Computed values

[r²SCAN+rVV10] orthorhombic Ba₂AuInTe₅ (Cmc2₁): hull distance = 108 meV per atom, crystal binding energy relative to isolated atoms = 3.60 eV per atom, electronic DOS g(E_F) = 0.19 per eV per atom, γ_band = 3.96 mJ/(mol K²), crystal density = 6.37 g cm⁻³, SOC-corrected formation energy = -0.983 eV per atom
[r²SCAN] Ca5Pt2 (C2/c): hull distance = 0.0 meV per atom, crystal binding energy relative to isolated atoms = 3.85 eV per atom, electronic DOS g(E_F) = 0.53 per eV per atom, γ_band = 8.75 mJ/(mol K²), crystal density = 4.82 g cm⁻³, SOC-corrected formation energy = -0.708 eV per atom
[r²SCAN+rVV10] trigonal Ca₃Cu₂Zn₂Bi₄ (P3̄m1): hull distance = 86 meV per atom, crystal binding energy relative to isolated atoms = 3.06 eV per atom, electronic DOS g(E_F) = 0.02 per eV per atom, γ_band = 0.6 mJ/(mol K²), crystal density = 7.19 g cm⁻³, SOC-corrected formation energy = -0.450 eV per atom
[r²SCAN] orthorhombic DyPdGa (Pnma): hull distance = 0.0 meV per atom, electronic DOS g(E_F) = 0.54 per eV per atom, γ_band = 3.81 mJ/(mol K²), crystal density = 9.67 g cm⁻³
[r²SCAN] orthorhombic Ti₆TaCo₅ (Immm): hull distance = 86 meV per atom, crystal binding energy relative to isolated atoms = 5.23 eV per atom, electronic DOS g(E_F) = 0.56 per eV per atom, γ_band = 16.0 mJ/(mol K²), crystal density = 7.57 g cm⁻³, SOC-corrected formation energy = -0.256 eV per atom
[r²SCAN] tetragonal Y₂NbPd₉ (P4/mmm): hull distance = 0.0 meV per atom, crystal binding energy relative to isolated atoms = 5.04 eV per atom, electronic DOS g(E_F) = 0.14 per eV per atom, γ_band = 3.8 mJ/(mol K²), crystal density = 10.31 g cm⁻³
[r²SCAN] tetragonal TiNi₅Sb (P4/mmm): hull distance = 99 meV per atom, crystal binding energy relative to isolated atoms = 4.60 eV per atom, electronic DOS g(E_F) = 0.64 per eV per atom, γ_band = 10.50 mJ/(mol K²), crystal density = 8.29 g cm⁻³, SOC-corrected formation energy = -0.238 eV per atom
[r²SCAN] tetragonal SrMnFeC₂ (I4̄m2): hull distance = 105 meV per atom, crystal binding energy relative to isolated atoms = 4.99 eV per atom, electronic DOS g(E_F) = 0.21 per eV per atom, γ_band = 2.50 mJ/(mol K²), crystal density = 5.46 g cm⁻³
[r²SCAN] rhombohedral Mg₂Co₃As (R3̄m): hull distance = 205 meV per atom, crystal binding energy relative to isolated atoms = 3.54 eV per atom, electronic DOS g(E_F) = 0.44 per eV per atom, γ_band = 6.18 mJ/(mol K²), crystal density = 6.11 g cm⁻³
[r²SCAN+rVV10] orthorhombic GeS (Pmma): hull distance = 50 meV per atom, crystal binding energy relative to isolated atoms = 3.82 eV per atom, electronic DOS g(E_F) = 0.008 per eV per atom, γ_band = 0.036 mJ/(mol K²), crystal density = 3.31 g cm⁻³; vs experiment: GeS (Pnma): cohesive energy = 715 kJ/mol (heats of formation); GeS (amorphous): density = 3.31 g/cm³
[r²SCAN] tetragonal NbNiCuZn (P4mm): hull distance = 67 meV per atom, crystal binding energy relative to isolated atoms = 4.23 eV per atom, electronic DOS g(E_F) = 0.63 per eV per atom, γ_band = 5.96 mJ/(mol K²), crystal density = 8.81 g cm⁻³
[r²SCAN+rVV10] tetragonal Ba₂MgAg₃Sb₄ (P4̄m2): hull distance = 7 meV per atom, crystal binding energy relative to isolated atoms = 3.37 eV per atom, electronic DOS g(E_F) = 0.10 per eV per atom, γ_band = 2.4 mJ/(mol K²), crystal density = 6.73 g cm⁻³, SOC-corrected formation energy = -0.671 eV per atom
[r²SCAN] tetragonal ordered Mg₃In₀.₈Ga₀.₂ (P4/mmm): hull distance = 12 meV per atom, crystal binding energy relative to isolated atoms = 2.01 eV per atom, electronic DOS g(E_F) = 0.40 per eV per atom, γ_band = 3.76 mJ/(mol K²), crystal density = 3.40 g cm⁻³
[r²SCAN] Sc2Zr (Cmcm): hull distance = 23 meV per atom, crystal binding energy relative to isolated atoms = 4.57 eV per atom, electronic DOS g(E_F) = 1.24 per eV per atom, γ_band = 8.79 mJ/(mol K²), crystal density = 4.15 g cm⁻³
[r²SCAN] hexagonal Ho₂Ni₁₂P₇ (P6̄): hull distance = 0.0 meV per atom, electronic DOS g(E_F) = 0.47 per eV per atom, γ_band = 23.3 mJ/(mol K²), crystal density = 8.16 g cm⁻³
[r²SCAN] rhombohedral Sc₃NbCo₈ (R3m): hull distance = 30 meV per atom, crystal binding energy relative to isolated atoms = 4.89 eV per atom, electronic DOS g(E_F) = 0.93 per eV per atom, γ_band = 26.4 mJ/(mol K²), crystal density = 7.22 g cm⁻³